Simulation summary

With PBE0, we obtain for a V_Si center in quartz (SiO2) [#154] a metastable transition level above valence band (0/-1) of 4.73 eV.
Calculations on melt-quenched amorphous HfAlON (24.7 at.% Hf, 12.2 at.% Al, 54.3 at.% O and 8.8 at.% N) with r²SCAN+rVV10 (remark: a learned potential made the glass) yield a mean Born charge (Al) of 2.96 e, a mean Born charge (Hf) of 4.79 e, a mean Born charge (N) of -2.89 e and a mean Born charge (O) of -2.36 e.
With r2SCAN, we obtain for ZrIrAl5 [P4/mmm] a volume of 17.0 Å³/atom.
Calculations on conduction electrons in LaInO3 [#194] with r²SCAN with spin–orbit coupling yield a Seebeck coefficient at 900 K (doping 1e+18 per cm³) of -524 μV/K, a Seebeck coefficient at 900 K (doping 1e+19 per cm³) of -328 μV/K and a Seebeck coefficient at 900 K (doping 1e+20 per cm³) of -148 μV/K.
With HSE06 with spin–orbit coupling, we obtain for hole carriers in BaSrGe [#62] a Seebeck coefficient at 600 K (doping 1e+18 per cm³) of 244 μV/K, a Seebeck coefficient at 600 K (doping 1e+19 per cm³) of 292 μV/K and a Seebeck coefficient at 600 K (doping 1e+20 per cm³) of 128 μV/K.
Calculations on cubic antiperovskite Mg3NAs (at 2.5 GPa) with HSE06 yield a volume of 14.4 Å³/atom.
With r²SCAN+rVV10, we obtain for ZnBe3Se4 [#215] a density of 4.61 g/cm³, an energy above competing phases of 24 meV/atom and a cohesive energy of 3.91 eV/atom.
With r2SCAN, we obtain for the Sb 3d core level of Y3SbO7 [#63] (reference: antimony, in space group 166) a binding energy from the valence band top of 528.45 eV, a binding energy shift of 0.25 eV, an initial state part of the shift of -1.53 eV and a screening part of the shift of 1.78 eV.
Calculations on a V_P center in BeSiAsP [#9] (at the chemical potential limit most favorable to the defect) with r²SCAN with HSE06 band edges yield a formation energy with Fermi level at valence band top (charge +1) of 1.87 eV, a formation energy with Fermi level at valence band top (charge 0) of 2.71 eV and a formation energy with Fermi level at valence band top (charge -1) of 4.15 eV.
With r2SCAN, we obtain for Sr3PtGa10O20 [#12] an elastic constant (C44) of 65.3 GPa, an elastic constant (C55) of 54.5 GPa, an elastic constant (C66) of 33.7 GPa, an elastic constant (C15) of 7.7 GPa, an elastic constant (C25) of 10.9 GPa and an elastic constant (C35) of -3.9 GPa.
With r²SCAN+rVV10 with HSE06 band edges, we obtain for Nb vacancy in AgCu2NbSe4 [P-42m] (in the growth that favours it most) a formation energy with Fermi level at valence band top (charge -2) of 5.20 eV and a formation energy with Fermi level at valence band top (charge -3) of 7.24 eV.
With r²SCAN+rVV10, we obtain for BaVTe3 [Cmc21] a nearest neighbours (V–Te) of 2.60 Å and a nearest neighbours (Ba–Te) of 3.66 Å.
Calculations on BaAl2Se4 [#66] (600 K) with r²SCAN+rVV10 yield a frequency below which heat is carried in 100 nm grains (50%) of 51 cm-1 and a frequency below which heat is carried in 100 nm grains (90%) of 170 cm-1.
Calculations on BaSc2F8 [#5] with r2SCAN (remark: signs depend on the cell's orientation) yield a second-harmonic coefficient (d22) of 0.63 pm/V, a second-harmonic coefficient (d23) of -0.37 pm/V, a second-harmonic coefficient (d14) of 0.31 pm/V and a second-harmonic coefficient (d16) of -0.10 pm/V.
With r²SCAN+rVV10 with HSE06 band edges, we obtain for hexagonal Nb4AlC3 (0001)/rhombohedral LaAlO3 (0001) (remark: this method failed a lab check: a barrier's change between two metals on one substrate) an electron barrier of 1.73 eV and a hole barrier of 3.51 eV.
Calculations on Mo3Te2S4 [P3m1] with r²SCAN with spin–orbit coupling (remark: The undoped crystal's own electrons and holes change the coefficient by 10 μV/K or more up to 10²⁰ per cm³ at 300 K, up to 10²¹ at 600 K and up to 10²¹ at 900 K, and the second set's often at heavier doping and lower temperature too. Those values, of which some even have their sign reversed, hang on the overlap, and on giving electrons and holes the same relaxation time. r2SCAN can close a real gap. HSE06 gives these bands no gap) yield a undoped conductivity over relaxation time (a, 300 K) of 21 ×10¹⁸ per Ω m s, a undoped conductivity over relaxation time (a, 600 K) of 27 ×10¹⁸ per Ω m s and a undoped conductivity over relaxation time (a, 900 K) of 32 ×10¹⁸ per Ω m s.